Q: What does r²SCAN give for Li2TlAsI6 [R-3]?
A: The cell volume V (hexagonal axes, 30 atoms) is 1141 Å³.